Calculated properties

| Compound | Space group | System | Functional | Directionally averaged hole effective mass (harmonic mean) [m_0] | Strain energy Es [meV atom⁻¹] | Direction-averaged in-plane stress σip (positive for tension) [GPa] |
|---|---|---|---|---|---|---|
| trigonal ordered Mg0.5Zn0.5Se | No. 156 | -1% isotropic strain within the (0001) plane | DFT-LDA | 0.331 | 1.653 | -1.079 |